DFT results

According to r2SCAN+SOC, mobile electrons in monoclinic AlAgTeS in Cc has a peak τ-scaled power factor σS²/τ at 300 K of 1.7 ×10¹⁰ W/(m K² s), a peak τ-scaled power factor σS²/τ at 600 K of 7.0 ×10¹⁰ W/(m K² s) and a peak τ-scaled power factor σS²/τ at 900 K of 20 ×10¹⁰ W/(m K² s).

According to r2SCAN+SOC, hole carriers in tetragonal AlCd2AgS4 in I-42m has a peak τ-scaled power factor σS²/τ at 300 K of 29 ×10¹⁰ W/(m K² s), a peak τ-scaled power factor σS²/τ at 600 K of 41 ×10¹⁰ W/(m K² s) and a peak τ-scaled power factor σS²/τ at 900 K of 44 ×10¹⁰ W/(m K² s).

According to r2SCAN+SOC, hole carriers in orthorhombic CdAg2SiSe2S2 in Fmm2 (remark: The undoped crystal's own electrons and holes change the coefficient by 10 μV/K or more up to 10¹⁸ per cm³ at 900 K, and the second set's often at heavier doping and lower temperature too. Those values hang on the gap, and on giving electrons and holes the same relaxation time. r2SCAN usually makes a gap too narrow. HSE06 gives these bands a gap of 1.54 eV) has a peak τ-scaled power factor σS²/τ at 300 K of 9.3 ×10¹⁰ W/(m K² s), a peak τ-scaled power factor σS²/τ at 600 K of 23 ×10¹⁰ W/(m K² s) and a peak τ-scaled power factor σS²/τ at 900 K of 35 ×10¹⁰ W/(m K² s).

At the r2SCAN+SOC level, holes in Sr3CaTi4O12 in C2 shows a peak τ-scaled power factor σS²/τ at 300 K of 32 ×10¹⁰ W/(m K² s), a peak τ-scaled power factor σS²/τ at 600 K of 52 ×10¹⁰ W/(m K² s) and a peak τ-scaled power factor σS²/τ at 900 K of 63 ×10¹⁰ W/(m K² s).

At the HSE06+SOC level, hole carriers in monoclinic Cu2B2Se3S in C2 shows a largest ratio of power factor to scattering time at 300 K with a thermopower of at least 100 μV/K in magnitude of 4.3 ×10¹⁰ W/(m K² s) and a largest ratio of power factor to scattering time at 600 K with a thermopower of at least 100 μV/K in magnitude of 23 ×10¹⁰ W/(m K² s).

According to r2SCAN+SOC, hole carriers in tetragonal PdFeZr2Sb2 in I-42d (remark: The undoped crystal's own electrons and holes change the coefficient by 10 μV/K or more up to 10¹⁸ per cm³ at 600 K and up to 10¹⁹ at 900 K, and the second set's often at heavier doping and lower temperature too. Those values, of which some even have their sign reversed, hang on the gap, and on giving electrons and holes the same relaxation time. HSE06 gives these bands a gap of 1.12 eV) has a peak τ-scaled power factor σS²/τ at 300 K of 27 ×10¹⁰ W/(m K² s), a peak τ-scaled power factor σS²/τ at 600 K of 57 ×10¹⁰ W/(m K² s) and a peak τ-scaled power factor σS²/τ at 900 K of 71 ×10¹⁰ W/(m K² s).

At the HSE06+SOC level, mobile electrons in tetragonal Al2BiS4 in P4/nnc shows a peak τ-scaled power factor σS²/τ at 300 K of 5.9 ×10¹⁰ W/(m K² s), a peak τ-scaled power factor σS²/τ at 600 K of 7.2 ×10¹⁰ W/(m K² s) and a peak τ-scaled power factor σS²/τ at 900 K of 6.2 ×10¹⁰ W/(m K² s).

According to HSE06+SOC, hole carriers in monoclinic AlK3O3 in C2/m (remark: The holes are so heavy that they may hop rather than move in bands, which the calculation assumes) has a peak τ-scaled power factor σS²/τ at 300 K of 5.7 ×10¹⁰ W/(m K² s), a peak τ-scaled power factor σS²/τ at 600 K of 5.6 ×10¹⁰ W/(m K² s) and a peak τ-scaled power factor σS²/τ at 900 K of 4.9 ×10¹⁰ W/(m K² s).

According to r2SCAN+SOC, mobile electrons in triclinic bis(thiourea) cadmium thiocyanate in P-1 has a peak τ-scaled power factor σS²/τ at 300 K of 10 ×10¹⁰ W/(m K² s), a peak τ-scaled power factor σS²/τ at 600 K of 14 ×10¹⁰ W/(m K² s) and a peak τ-scaled power factor σS²/τ at 900 K of 14 ×10¹⁰ W/(m K² s).

According to r2SCAN+SOC, mobile electrons in monoclinic La2O4 in C2/m has a largest ratio of power factor to scattering time at 300 K with a thermopower of at least 100 μV/K in magnitude of 13 ×10¹⁰ W/(m K² s).

At the HSE06+SOC level, mobile electrons in cubic NiMgSrH4 in P213 shows a peak τ-scaled power factor σS²/τ at 300 K of 35 ×10¹⁰ W/(m K² s), a peak τ-scaled power factor σS²/τ at 600 K of 57 ×10¹⁰ W/(m K² s) and a peak τ-scaled power factor σS²/τ at 900 K of 64 ×10¹⁰ W/(m K² s).

At the HSE06+SOC level, holes in Cs4KLiGa2F12 in R-3m (remark: The holes are so heavy that they may hop rather than move in bands, which the calculation assumes) shows a peak τ-scaled power factor σS²/τ at 300 K of 3.2 ×10¹⁰ W/(m K² s), a peak τ-scaled power factor σS²/τ at 600 K of 3.0 ×10¹⁰ W/(m K² s) and a peak τ-scaled power factor σS²/τ at 900 K of 2.8 ×10¹⁰ W/(m K² s).

According to r2SCAN+SOC, hole carriers in pseudocubic Si3P4 in P-43m (remark: The undoped crystal's own electrons and holes change the coefficient by 10 μV/K or more up to 10¹⁸ per cm³ at 600 K and up to 10¹⁹ at 900 K, and the second set's often at heavier doping and lower temperature too. Those values hang on the gap, and on giving electrons and holes the same relaxation time. r2SCAN usually makes a gap too narrow. HSE06 gives these bands a gap of 1.02 eV) has a peak τ-scaled power factor σS²/τ at 300 K of 47 ×10¹⁰ W/(m K² s), a peak τ-scaled power factor σS²/τ at 600 K of 120 ×10¹⁰ W/(m K² s) and a peak τ-scaled power factor σS²/τ at 900 K of 190 ×10¹⁰ W/(m K² s).

At the HSE06+SOC level, mobile electrons in B2 AlIr in Pm-3m shows a peak τ-scaled power factor σS²/τ at 300 K of 0.30 ×10¹⁰ W/(m K² s), a peak τ-scaled power factor σS²/τ at 600 K of 1.5 ×10¹⁰ W/(m K² s) and a peak τ-scaled power factor σS²/τ at 900 K of 4.0 ×10¹⁰ W/(m K² s).

According to r2SCAN+SOC, mobile electrons in monoclinic bismuth orthoarsenate in P21/c has a peak τ-scaled power factor σS²/τ at 300 K of 9.4 ×10¹⁰ W/(m K² s), a peak τ-scaled power factor σS²/τ at 600 K of 20 ×10¹⁰ W/(m K² s) and a peak τ-scaled power factor σS²/τ at 900 K of 24 ×10¹⁰ W/(m K² s).

At the HSE06+SOC level, mobile electrons in tetragonal AlGaZnSe4 in I-4 shows a largest ratio of power factor to scattering time at 300 K with a thermopower of at least 100 μV/K in magnitude of 1.8 ×10¹⁰ W/(m K² s), a largest ratio of power factor to scattering time at 600 K with a thermopower of at least 100 μV/K in magnitude of 7.0 ×10¹⁰ W/(m K² s) and a largest ratio of power factor to scattering time at 900 K with a thermopower of at least 100 μV/K in magnitude of 26 ×10¹⁰ W/(m K² s).